* Fe1 Mg1 O2 (Amm2, orthorhombic): r2SCAN+U density 4.05 g/cm³, energy above competing phases 66 meV/atom
* spinel magnesium scandium selenide (Fd-3m, cubic): r²SCAN density 4.09 g/cm³, energy above competing phases -6 meV/atom, cohesive energy 4.67 eV/atom
* diantimony tritelluride (C2/m, monoclinic): r2SCAN+D4 density 6.19 g/cm³, energy above competing phases -32 meV/atom; vs experiment: Sb2Te3 (R-3m): density 6.57 g/cm³
* Ir1 Rh1 Y4 (C2/c, monoclinic): r²SCAN density 7.14 g/cm³
* Ga2 Ge1 O5 (P-1, triclinic): r²SCAN density 5.74 g/cm³, energy above competing phases 12 meV/atom, cohesive energy 4.94 eV/atom; vs experiment: Ga2 Ge1 O5 (Pnnm): density 4.98 g/cm³
* matlockite-type SrClF (P4/nmm): r²SCAN density 3.97 g/cm³, energy above competing phases -57 meV/atom, cohesive energy 4.93 eV/atom
* Li5RuO4 (C2/m): r²SCAN density 3.325 g/cm³, mean distance to the nearest neighbour 1.954 Å, lattice constant a 4.689 Å, lattice constant b 9.343 Å, lattice constant c 4.696 Å, β of the conventional cell 104.1 °
* Fe1 Sc1 Si1 (Pnma, orthorhombic): r²SCAN density 4.64 g/cm³, energy above competing phases -5 meV/atom, cohesive energy 5.06 eV/atom, states at Fermi level 0.41 per eV per atom
* amorphous Ni–Zr–Si (54 at.% Ni, 19 at.% Zr and 27 at.% Si): r²SCAN (remark: a learned potential made the glass) density 7.15 g/cm³
* Al4 Ni1 Sr1 (Cmcm, orthorhombic): r²SCAN density 3.78 g/cm³, energy above competing phases 76 meV/atom, cohesive energy 3.83 eV/atom, states at Fermi level 0.31 per eV per atom
* Ba2 O6 Sr1 Te1 (R-3, rhombohedral): r²SCAN density 6.12 g/cm³, energy above competing phases -45 meV/atom, cohesive energy 5.08 eV/atom
* Al4 La2 Pd3 Pt1 (P-4m2, tetragonal): r²SCAN (remark: elastically unstable) density 7.60 g/cm³
* I5 Rb2 S1 Ta1 (I4mm, tetragonal): HSE density 4.465 g/cm³, mean distance to the nearest neighbour 2.958 Å, lattice constant a 8.082 Å, lattice constant c 11.60 Å, mean distance from the I site to its first shell of neighbours 2.840 Å
* tetragonal triuranium silicide: GGA-PBEsol density 16.77 g/cm³, mean distance to the nearest neighbour 2.830 Å, lattice constant a 5.911 Å, lattice constant c 8.416 Å, shortest distance from U to another atom 2.788 Å; vs experiment: density 15.58 g/cm³ (ε, body-centred tetragonal, theoretical density), a = 6.029, c = 8.696 Å (tI16)
* La1 Ni1 (Cmcm, orthorhombic): r²SCAN density 7.29 g/cm³, cohesive energy 4.55 eV/atom, states at Fermi level 0.986 per eV per atom
* amorphous Si0.65Na0.35Ox: r2SCAN+rVV10 (remark: a learned potential made the glass) density 2.34 g/cm³
* Ca1 Pd1 Sn1 (P2_1/c, monoclinic): GGA-PBEsol density 6.304 g/cm³, mean distance to the nearest neighbour 2.722 Å, lattice constant a 6.294 Å, lattice constant b 6.232 Å, lattice constant c 7.969 Å, β of the conventional cell 116.6 °
* BeCd2Zn2Te5 (R3m): r²SCAN density 5.555 g/cm³, mean distance to the nearest neighbour 2.642 Å, lattice constant a 4.373 Å, mean distance from the Cd site to its 4 nearest neighbours 2.787 Å
* amorphous Ge–Sb–Te (39 at.% Ge, 16 at.% Sb and 45 at.% Te): r2SCAN+rVV10 (remark: a learned potential made the glass) density 5.597 g/cm³, Young's modulus 27.966 GPa, mean coordination 3.037, mean bond length 2.725 Å, formation energy 0.068 eV/atom
* C2 W1 Y1 (Pnma, orthorhombic): r²SCAN density 9.46 g/cm³, cohesive energy 7.21 eV/atom, states at Fermi level 0.283 per eV per atom
* Br4 Ca1 Tl2 (C2/m, monoclinic): GGA-PBEsol density 5.485 g/cm³, mean distance to the nearest neighbour 2.969 Å, lattice constant a 13.95 Å, lattice constant b 4.208 Å, lattice constant c 9.033 Å, β of the conventional cell 118.7 °
* Ca8 Ge1 Mn8 O32 Si7 (Cm, monoclinic): HSE density 3.54 g/cm³, energy above competing phases 1 meV/atom
* amorphous B54Zr22K15Al9 oxide: r2SCAN+rVV10 (remark: a learned potential made the glass) density 2.931 g/cm³, Young's modulus 48.9 GPa, mean coordination of the cations 4.52, mean bond length 2.001 Å, formation energy -2.87 eV/atom
* amorphous In12Se88: r2SCAN+rVV10 density 4.558 g/cm³, Young's modulus 15.362 GPa, mean coordination 2.487, mean bond length 2.504 Å
* manganese selenophosphate (R-3, rhombohedral): r2SCAN+rVV10 density 4.58 g/cm³, energy above competing phases -61 meV/atom, cohesive energy 3.53 eV/atom
* lithium indium ditelluride (Pna2_1, orthorhombic): r2SCAN+rVV10 density 4.78 g/cm³, energy above competing phases -28 meV/atom, cohesive energy 3.06 eV/atom; vs experiment: LiInTe2 (tetragonal, I-42d): density 4.87 g/cm³
* N6 Ti3 W1 (P2/m, monoclinic): r²SCAN density 5.87 g/cm³, cohesive energy 6.36 eV/atom, states at Fermi level 0.15 per eV per atom
* amorphous Ge–Sb–S (27 at.% Ge, 38 at.% Sb and 35 at.% S): r2SCAN+rVV10 (remark: a learned potential made the glass) density 4.682 g/cm³, Young's modulus 30.407 GPa, mean coordination 2.947, mean bond length 2.556 Å, formation energy -0.057 eV/atom
* phenakite-type lithium orthomolybdate: r2SCAN+U density 3.07 g/cm³, energy above competing phases -58 meV/atom; vs experiment: density 3.03 g/cm³ (single crystal)
* Ba1 Co6 Ni7 O18 (P-1, triclinic): r2SCAN+U density 6.30 g/cm³
* Mg3Hf4Zr2 (P-1): GGA-PBEsol density 8.046 g/cm³, mean distance to the nearest neighbour 3.059 Å, lattice constant a 5.500 Å, lattice constant b 5.501 Å, lattice constant c 7.854 Å, mean distance from Zr to its 12 nearest neighbours 3.143 Å
* Ge1 Nb1 Te4 Ti1 (P-1, triclinic): r2SCAN+rVV10 density 6.52 g/cm³, energy above competing phases 34 meV/atom, cohesive energy 4.28 eV/atom, states at Fermi level 0.19 per eV per atom